NbV3Se2S6 in Pmm2 was studied in r²SCAN+rVV10, where its K_0 equals 46 GPa.